Calculated properties

Nb2CO2 (P-3m1, #164) was studied in r²SCAN+rVV10, where its total magnetic moment equals 0.00 μB per formula unit.
Within r2SCAN meta-GGA, Au7Tl2 (R-3m, #166) is found to have a net magnetisation per formula unit of 0.00 Bohr magnetons.
EuCuSb (P63/mmc, #194) was studied in r2SCAN meta-GGA, where its net magnetic moment equals 7.01 μB/formula unit.
InGaSb2 (Pna21, #33) was studied in HSE06 hybrid DFT, where its net magnetisation per formula unit equals 0.00 Bohr magnetons.
Within r²SCAN+rVV10, Cs5USe5 (C2/m) is found to have a total spin moment of 0.00 μB per formula unit.
NaCuFe2Se4 (I-4) was studied in r²SCAN+rVV10, where its net magnetic moment equals 0.00 μB/formula unit.
Within HSE06 hybrid DFT, Zn4TeSe2S (I-42m, #121) is found to have a net magnetic moment of 0.00 μB per formula unit.
AcZnIn (P63mc, #186) was studied in r²SCAN+rVV10, where its total magnetic moment equals 0.00 μB per formula unit.
MnRu3Pt2Pd2 (Pmmm, #47) was studied in AM05 (remark: not the ground state), where its total magnetic moment per formula unit equals 1.21 μB.
NbWNi6 (P4/mmm, #123) was studied in r2SCAN meta-GGA, where its magnetic moment equals 0.00 μB per formula unit.
Ag2CoAl (Fm-3m, #225) was studied in WC (remark: another spin order may be lower), where its net magnetic moment equals 1.31 μB/formula unit.
Within r2SCAN meta-GGA, Cu2RhO2F (Cmcm) is found to have a total magnetic moment of 0.00 μB/formula unit.